First-principles data

At the r2SCAN meta-GGA level, La5In2Ge (space group I4/mcm, No. 140) shows a volume of 32.2 Å³ per atom.